Calculated properties

According to PET-OMAD-S (machine-learned potential), Na2SrSnCl6 (No. 146) has an incompressibility of 22 GPa.
At the r2SCAN level, ZnAlAsTe (No. 160) shows an incompressibility of 62 GPa.